Simulation summary

compound; space group; method; result
CaC2S2O6F6; R-3; r2SCAN+rVV10; "cell volume (hexagonal axes) 740.5 Å³; number of formula units Z 3"
bcc In; -; PBEsol; "cell volume 51.57 Å³; number of atoms in the cell 2; volume per atom 25.79 Å³"
Ga2PdLi; Fm-3m; MACE-MPA-0 (machine-learned potential); cell volume (16 atoms) 236.2 Å³
K3Mn5Al2TiO16; P1; r2SCAN+rVV10; "cell volume 360.7 Å³; number of formula units Z 1"
Zn2Mg3STe4; Cm; PBEsol; "cell volume 580.8 Å³; number of formula units Z 2"
SnSr2; Fm-3m; PBEsol; "cell volume 496.5 Å³; number of formula units Z 4"
CdSnN2; I-42d; vdW-DF-C09; "cell volume 252.7 Å³; number of atoms in the cell 16"
Au2NiCo3Mn2N; Fmm2; MACE-MPA-0 (machine-learned potential); "cell volume 443.8 Å³; number of formula units Z 4"
Ru3MnSi4; Im-3m; r2SCAN; "cell volume 191.4 Å³; number of formula units Z 2"
IrCrO4; Pmmm; r2SCAN; "cell volume 121.6 Å³; number of atoms in the cell 12"
Rb6MnInO6; P-1; r2SCAN+U; cell volume (28 atoms) 597.0 Å³
Re6W2Zr3Hf; Cm; r2SCAN; "cell volume 422.2 Å³; number of atoms in the cell 24"